Calculated properties

a-Hf20.8Sc8.2Al6.8O64.2 was studied in r2SCAN+rVV10 (remark: a learned potential made the glass), where its phonon heat capacity Cv(500 K) in the harmonic approximation equals 0.417 J/g·K and its phonon heat capacity Cv(600 K) in the harmonic approximation equals 0.432 J/g·K.
Within r2SCAN+rVV10, a-SnSe (atomic ratio Sn:Se = 5:95) (remark: a learned potential made the glass) is found to have a phonon heat capacity Cv(500 K) in the harmonic approximation of 0.303 J/g·K and a phonon heat capacity Cv(600 K) in the harmonic approximation of 0.304 J/g·K.
a-Si24.8Mg19.5O29N26.7 was studied in r2SCAN+rVV10 (remark: a learned potential made the glass), where its phonon heat capacity Cv(100 K) in the harmonic approximation equals 0.238 J/g·K, its phonon heat capacity Cv(150 K) in the harmonic approximation equals 0.412 J/g·K, its phonon heat capacity Cv(200 K) in the harmonic approximation equals 0.560 J/g·K, its phonon heat capacity Cv(250 K) in the harmonic approximation equals 0.682 J/g·K, its phonon heat capacity Cv(300 K) in the harmonic approximation equals 0.780 J/g·K and its phonon heat capacity Cv(400 K) in the harmonic approximation equals 0.921 J/g·K.
a-In26.4Si11.3O62.3 was studied in r2SCAN+rVV10 (remark: a learned potential made the glass), where its phonon heat capacity Cv(500 K) in the harmonic approximation equals 0.498 J/g·K and its phonon heat capacity Cv(600 K) in the harmonic approximation equals 0.518 J/g·K.